DFT results

At the r²SCAN level, Sr2Zr7O16 (#148) shows a ν of the strongest IR band of 348 1/cm, an IR intensity of the most intense mode of 5286 km/mol, a combined IR intensity of all vibrational modes of 29584 km/mol and a highest polar longitudinal optical phonon frequency of 731 1/cm.

According to r²SCAN+U and HSE06, gillespite I (BaFeSi4O10) has a ν of the strongest IR band of 1057 1/cm, an IR intensity of the most intense mode of 2644 km/mol, a combined IR intensity of all vibrational modes of 12177 km/mol and a highest polar longitudinal optical phonon frequency of 1285 1/cm.

At the r²SCAN+U and HSE06 level, CuMn2(PO4)2 (#2) shows a ν of the strongest IR band of 952 1/cm, an IR intensity of the most intense mode of 1962 km/mol, a combined IR intensity of all vibrational modes of 8135 km/mol and a highest polar longitudinal optical phonon frequency of 1161 1/cm.

At the r²SCAN+U and PBEsol+U level, BaCo3O6 (#12) shows a ν of the strongest IR band of 589 1/cm, an IR intensity of the most intense mode of 2044 km/mol, a combined IR intensity of all vibrational modes of 5230 km/mol and a highest polar longitudinal optical phonon frequency of 677 1/cm.

At the r²SCAN+U and HSE06 level, Ba2CoRuO6 (#12) shows a ν of the strongest IR band of 497 1/cm, an IR intensity of the most intense mode of 1937 km/mol, a combined IR intensity of all vibrational modes of 10591 km/mol and a highest polar longitudinal optical phonon frequency of 715 1/cm.

At the r²SCAN+U and HSE06 level, CoW(PO4)2 (P21/m) shows a ν of the strongest IR band of 1081 1/cm, an IR intensity of the most intense mode of 1784 km/mol, a combined IR intensity of all vibrational modes of 9415 km/mol and a highest polar longitudinal optical phonon frequency of 1285 1/cm.

At the r²SCAN level, Hf2TiO6 (#136) shows a ν of the strongest IR band of 183 1/cm, an IR intensity of the most intense mode of 4760 km/mol, a combined IR intensity of all vibrational modes of 14633 km/mol and a highest polar longitudinal optical phonon frequency of 753 1/cm.

At the r²SCAN+U and HSE06 level, MnBPO (#26) shows a ν of the strongest IR band of 945 1/cm, an IR intensity of the most intense mode of 1343 km/mol, a combined IR intensity of all vibrational modes of 3883 km/mol and a highest polar longitudinal optical phonon frequency of 1043 1/cm.

According to r²SCAN+rVV10 and r²SCAN, C10H20CaN2O8S2 (#2) has a ν of the strongest IR band of 3415 1/cm, an IR intensity of the most intense mode of 1637 km/mol, a combined IR intensity of all vibrational modes of 11023 km/mol and a highest polar longitudinal optical phonon frequency of 3428 1/cm.

At the r²SCAN+rVV10 and r²SCAN level, ScPSe2S2 (#2) shows a ν of the strongest IR band of 507 1/cm, an IR intensity of the most intense mode of 467 km/mol, a combined IR intensity of all vibrational modes of 2056 km/mol and a highest polar longitudinal optical phonon frequency of 555 1/cm.

At the r²SCAN level, La2SiO4Se (#57) shows a ν of the strongest IR band of 915 1/cm, an IR intensity of the most intense mode of 1043 km/mol, a combined IR intensity of all vibrational modes of 6408 km/mol and a highest polar longitudinal optical phonon frequency of 966 1/cm.

At the r²SCAN+U and HSE06 level, huntite-type lanthanum iron borate shows a ν of the strongest IR band of 1184 1/cm, an IR intensity of the most intense mode of 6023 km/mol, a combined IR intensity of all vibrational modes of 22968 km/mol and a highest polar longitudinal optical phonon frequency of 1425 1/cm.

According to r²SCAN, InAl3As4 (#215) has a ν of the strongest IR band of 346 1/cm, an IR intensity of the most intense mode of 1960 km/mol, a combined IR intensity of all vibrational modes of 2528 km/mol and a highest polar longitudinal optical phonon frequency of 382 1/cm.

According to r²SCAN, tungsten(VI) oxide (#63) has a ν of the strongest IR band of 113 1/cm, an IR intensity of the most intense mode of 2451 km/mol, a combined IR intensity of all vibrational modes of 9481 km/mol and a highest polar longitudinal optical phonon frequency of 1013 1/cm.

At the r²SCAN+U and HSE06 level, CaLa2FeO6 (#12) shows a ν of the strongest IR band of 210 1/cm, an IR intensity of the most intense mode of 1524 km/mol, a combined IR intensity of all vibrational modes of 9543 km/mol and a highest polar longitudinal optical phonon frequency of 709 1/cm.

At the r²SCAN+rVV10 and r²SCAN level, Bi2Se2S (Pnma) shows a ν of the strongest IR band of 79 1/cm, an IR intensity of the most intense mode of 888 km/mol, a combined IR intensity of all vibrational modes of 3230 km/mol and a highest polar longitudinal optical phonon frequency of 268 1/cm.

According to r²SCAN, Y5ScN6 (C2/m) has a ν of the strongest IR band of 117 1/cm, an IR intensity of the most intense mode of 4339 km/mol, a combined IR intensity of all vibrational modes of 27099 km/mol and a highest polar longitudinal optical phonon frequency of 575 1/cm.

According to r²SCAN, half-Heusler TaFeSb (#216) has a ν of the strongest IR band of 276 1/cm, an IR intensity of the most intense mode of 3101 km/mol, a combined IR intensity of all vibrational modes of 3256 km/mol and a highest polar longitudinal optical phonon frequency of 360 1/cm.

According to r²SCAN+U and PBEsol+U, quadruple perovskite DyCu3Fe4O12 (Im-3) has a ν of the strongest IR band of 499 1/cm, an IR intensity of the most intense mode of 11675 km/mol, a combined IR intensity of all vibrational modes of 19374 km/mol and a highest polar longitudinal optical phonon frequency of 612 1/cm.

At the r²SCAN+rVV10 and HSE06 level, Sr2MnAs2 (Cmc21) shows a ν of the strongest IR band of 168 1/cm, an IR intensity of the most intense mode of 259 km/mol, a combined IR intensity of all vibrational modes of 1187 km/mol and a highest polar longitudinal optical phonon frequency of 245 1/cm.

According to r²SCAN+U and HSE06, o-yttrium manganite has a ν of the strongest IR band of 371 1/cm, an IR intensity of the most intense mode of 714 km/mol, a combined IR intensity of all vibrational modes of 4329 km/mol and a highest polar longitudinal optical phonon frequency of 705 1/cm.

According to r²SCAN+rVV10 and PBEsol+U, VS3 (P21/m) has a ν of the strongest IR band of 374 1/cm, an IR intensity of the most intense mode of 94.2 km/mol, a combined IR intensity of all vibrational modes of 287 km/mol and a highest polar longitudinal optical phonon frequency of 601 1/cm.

According to r²SCAN, TiIrZnAl (#216) has a ν of the strongest IR band of 123 1/cm, an IR intensity of the most intense mode of 1324 km/mol, a combined IR intensity of all vibrational modes of 1697 km/mol and a highest polar longitudinal optical phonon frequency of 303 1/cm.

At the r²SCAN level, Ba3Rh2MoO9 (#194) shows a ν of the strongest IR band of 498 1/cm, an IR intensity of the most intense mode of 3624 km/mol, a combined IR intensity of all vibrational modes of 16617 km/mol and a highest polar longitudinal optical phonon frequency of 723 1/cm.

At the r²SCAN level, cubic perovskite CsHgF3 shows a ν of the strongest IR band of 353 1/cm, an IR intensity of the most intense mode of 633 km/mol, a combined IR intensity of all vibrational modes of 1109 km/mol and a highest polar longitudinal optical phonon frequency of 412 1/cm.

At the r²SCAN+U and HSE06 level, Ba3MnHf2O9 (#164) shows a ν of the strongest IR band of 219 1/cm, an IR intensity of the most intense mode of 6627 km/mol, a combined IR intensity of all vibrational modes of 19445 km/mol and a highest polar longitudinal optical phonon frequency of 797 1/cm.

According to r²SCAN, LuCuO3 (Pnma) has a ν of the strongest IR band of 399 1/cm, an IR intensity of the most intense mode of 438 km/mol, a combined IR intensity of all vibrational modes of 2627 km/mol and a highest polar longitudinal optical phonon frequency of 675 1/cm.

At the r²SCAN+U and HSE06 level, olivine ferric phosphate (#62) shows a ν of the strongest IR band of 1084 1/cm, an IR intensity of the most intense mode of 1503 km/mol, a combined IR intensity of all vibrational modes of 5860 km/mol and a highest polar longitudinal optical phonon frequency of 1242 1/cm.

According to r²SCAN and HSE06, YPdTeO6 (#163) has a ν of the strongest IR band of 463 1/cm, an IR intensity of the most intense mode of 2702 km/mol, a combined IR intensity of all vibrational modes of 6671 km/mol and a highest polar longitudinal optical phonon frequency of 709 1/cm.

According to r²SCAN and HSE06, AlB12C2 (Cm) has a ν of the strongest IR band of 1111 1/cm, an IR intensity of the most intense mode of 714 km/mol, a combined IR intensity of all vibrational modes of 4610 km/mol and a highest polar longitudinal optical phonon frequency of 1185 1/cm.

At the r²SCAN+U and HSE06 level, AgNiF3 (#63) shows a ν of the strongest IR band of 343 1/cm, an IR intensity of the most intense mode of 264 km/mol, a combined IR intensity of all vibrational modes of 974 km/mol and a highest polar longitudinal optical phonon frequency of 534 1/cm.

At the r²SCAN level, Ca2Hf3O8 (C2/m) shows a ν of the strongest IR band of 294 1/cm, an IR intensity of the most intense mode of 2718 km/mol, a combined IR intensity of all vibrational modes of 11009 km/mol and a highest polar longitudinal optical phonon frequency of 674 1/cm.